First-principles data

MgSb2S4 (#12) / r2SCAN+rVV10 / root mean square displacement (RMSD) of S along the crystallographic a axis at 298 K: 0.120 Å / r.m.s. amplitude of vibration of sulfur parallel to the b axis at 298 K: 0.103 Å / rms displacement of S along c at 298 K: 0.116 Å
RuSbP (#31) / r2SCAN / atomic volume: 17.9 Å^3/atom
SrCa4O5 (#12) / HSE06 / electronic dielectric constant: 3.35 / n: 1.83 / Δn: 0.000 / below-bandgap Fresnel reflectance: 0.086 / electronic polarizability volume: 15.2 Å³ per formula unit
SrTcO3, (110) film, about 10 Å thick (on the ordered crystal's own axes), with Se for the outermost O / HSEsol / electron affinity χ: 3.99 eV
Ag4CdGe2S7 (#9) / HSE06 / electronic dielectric constant: 5.96 / n: 2.44 / Δn: 0.081 / below-bandgap Fresnel reflectance: 0.175 / electronic polarizability volume: 47.2 Å³ per formula unit
SrPd2Sb2, (100)-cut slab, thickness ~14 Å, Pt replacing the outermost Pd atoms / r2SCAN / WF: 4.07 eV
ErAuCu4 (#216), +1.2% isotropic strain within the (001) plane / CHGNet 0.3.0 (machine-learned potential) / atomic volume: 15.0 Å^3/atom
C32H20CrF10O4P2 (#2) / r2SCAN+rVV10 / average net Bader charge per Cr atom: 1.10 e / average net Bader charge per H atom: 0.07 e / average net Bader charge per C atom: 0.18 e / average net Bader charge per P atom: 1.65 e / average net Bader charge per O atom: -1.21 e / average net Bader charge per F atom: -0.67 e
Fr2TcCl6 (#225), 300 K / r2SCAN+rVV10 / lattice thermal conductivity κL: 1.1 W m-1 K-1 / κ_lat without phonon-isotope scattering: 1.1 W m-1 K-1 / κph with boundary scattering for 100 nm grains: 0.80 W m-1 K-1 / thermal diffusivity due to phonons: 0.86 mm²/s / volumetric specific heat at constant volume: 1.28 MJ/(m³ K) / mode-heat-capacity-weighted average anharmonic linewidth as a percentage of frequency: 4.2
CaCuAg2Al2 (Cmmm) / r2SCAN (remark: metallic, and in good metals electrons carry most of the heat) / bulk-to-shear modulus ratio: 1.82 / longitudinal wave velocity: 5.08 km s⁻¹ / transverse speed of sound: 2.86 km s⁻¹ / mean sound velocity vm: 3.18 km s⁻¹ / Debye temperature θD: 358 K / minimum lattice contribution to the thermal conductivity: 0.86 W m-1 K-1
CsTiNbO5 (#62) / HSE06+D3 / magnetization M: 0.00 μB/atom
Mg8O (F-43m) / r2SCAN+rVV10 / density: 1.85 g/cm^3 / cohesive energy of the solid: 2.39 eV per atom / D(EF): 0.431 per eV per atom
Ca3Al3N5 (#2) / r2SCAN / bulk-to-shear modulus ratio: 1.90 / longitudinal wave velocity: 8.20 km s⁻¹ / transverse speed of sound: 4.56 km s⁻¹ / mean sound velocity vm: 5.08 km s⁻¹ / Debye temperature θD: 640 K / minimum lattice contribution to the thermal conductivity: 1.7 W m-1 K-1
Ti8C4ON3 (R-3m) / r2SCAN / occupation n_2p per N atom: 4.2 / band center ε_2p − EF of occupied N states: -5.03 eV
HgZn4SeTe4 (#8) / Stillinger-Weber (force field) (remark: without LO-TO splitting) / maximum zone-center phonon frequency (no LO-TO splitting): 304 1/cm
TiRh5Zn2 (#139) / r2SCAN / Re εr at 633 nm wavelength: -4.0 / imaginary part of the dielectric function at 633 nm: 40